hafnon (HfSiO$_{4}$) was studied in r²SCAN, Reuss's bound at 300 K, where its r2SCAN Reuss-averaged bulk modulus at 300 K equals 229.1 GPa.